{"formula": "tetragonal RbInTe2", "sg": "I4/mcm, no. 140", "xc": "HSE06+D3", "unit-cell volume [Å³]": 539.4, "number of formula units Z": 4}
{"formula": "tetragonal TiTaRhAu", "sg": "P4mm, no. 99", "xc": "DFT-r2SCAN", "unit-cell volume [Å³]": 65.24, "number of formula units Z": 1}
{"formula": "hexagonal SiC", "sg": "P6cc, no. 184", "xc": "DFT-r2SCAN", "unit-cell volume (24 atoms) [Å³]": 306.2}
{"formula": "cubic NbTcSb", "sg": "F-43m, no. 216", "xc": "DFT-PBE", "unit-cell volume (Z = 4) [Å³]": 244.1, "volume per atom [Å³]": 20.34}
{"formula": "CdAg", "sg": "P4/mmm", "xc": "DFT-PBEsol", "unit-cell volume [Å³]": 36.29, "number of atoms in the cell": 2}
{"formula": "trigonal CsRbNpCl6", "sg": "P-31c, no. 163", "xc": "r²SCAN+U", "unit-cell volume (Z = 2) [Å³]": 676.4, "volume per atom [Å³]": 37.58}
{"formula": "monoclinic K2GaAlO4", "sg": "P2/m, no. 10", "xc": "HISS+SOC", "unit-cell volume [Å³]": 91.37, "number of formula units Z": 1, "volume per atom [Å³]": 11.42}
{"formula": "orthorhombic CdZn2MoN4", "sg": "Pmn21, no. 31", "xc": "DFT-r2SCAN", "unit-cell volume [Å³]": 209.0, "number of formula units Z": 2, "volume per atom [Å³]": 13.06}
{"formula": "rhombohedral TiAlBr6", "sg": "R-3, no. 148", "xc": "r²SCAN+D3(BJ)", "unit-cell volume (hexagonal axes) [Å³]": 610.0, "number of atoms in the cell": 24}
{"formula": "tetragonal NaLi2AuI4", "sg": "I-42m, no. 121", "xc": "DFT (LDA)", "unit-cell volume [Å³]": 527.6, "number of formula units Z": 2, "volume per atom [Å³]": 32.98}
{"formula": "orthorhombic Ti", "sg": "Cmcm, no. 63", "xc": "PET-MAD-S 1.6 (machine-learned potential)", "unit-cell volume (4 atoms) [Å³]": 69.80, "volume per atom [Å³]": 17.45}
{"formula": "rhombohedral AlWO3", "sg": "R3c, no. 161", "xc": "r²SCAN+U", "unit-cell volume (hexagonal axes, 30 atoms) [Å³]": 310.2, "volume per atom [Å³]": 10.34}
{"formula": "trigonal MgLaNi2P2", "sg": "P-3m1, no. 164", "xc": "SevenNet-l3i5 (machine-learned potential)", "unit-cell volume [Å³]": 96.49, "number of formula units Z": 1}
{"formula": "tetragonal Ni5GaAs", "sg": "P4/mmm, no. 123", "xc": "DFT-r2SCAN", "unit-cell volume (7 atoms) [Å³]": 83.30, "volume per atom [Å³]": 11.90}
{"formula": "orthorhombic BaSnHf2O6", "sg": "Amm2, no. 38", "xc": "MACE-MPA-0 (machine-learned potential)", "unit-cell volume [Å³]": 295.9, "number of atoms in the cell": 20}
{"formula": "cubic perovskite CsPbI3", "xc": "DFT-r2SCAN", "unit-cell volume [Å³]": 256.0, "number of formula units Z": 1}
{"formula": "tetragonal CuPt", "sg": "P4/mmm, no. 123", "xc": "PET-OMAD-S (machine-learned potential)", "unit-cell volume [Å³]": 26.47, "number of atoms in the cell": 2}
{"formula": "HfZr4TiSi4", "sg": "P4/m", "xc": "DFT-r2SCAN", "unit-cell volume [Å³]": 181.4, "number of formula units Z": 1, "volume per atom [Å³]": 18.14}
{"formula": "diamond-cubic Ge", "xc": "RPBE", "unit-cell volume [Å³]": 197.1, "number of atoms in the cell": 8, "volume per atom [Å³]": 24.64}
{"formula": "monoclinic In2TeS", "sg": "Cm, no. 8", "xc": "DFT-PBE", "unit-cell volume [Å³]": 975.0, "number of atoms in the cell": 32}
{"formula": "Mg4SnSiO8", "sg": "F-43m", "xc": "SevenNet-0 (machine-learned potential)", "unit-cell volume [Å³]": 600.1, "number of formula units Z": 4, "volume per atom [Å³]": 10.72}
{"formula": "orthorhombic Ag5CuSn2", "sg": "Pmm2, no. 25", "xc": "MACE-MPA-0 (machine-learned potential)", "unit-cell volume (8 atoms) [Å³]": 149.1}
{"formula": "AlB2-type ScB2", "sg": "P6/mmm", "xc": "TM", "unit-cell volume [Å³]": 29.79, "number of formula units Z": 1}
{"formula": "InBr3", "sg": "P-3", "xc": "DFT-r2SCAN", "unit-cell volume [Å³]": 1705, "number of atoms in the cell": 56}